Calculations on Pca2_1 HfO2(210) covered by P3_121 GaPO4(10-10) with r2SCAN+rVV10 with HSE06 band edges yield a valence band discontinuity ΔEv (positive if higher in the film) of -3.53 eV and a conduction band discontinuity ΔEc (positive if higher in the film) of -2.85 eV.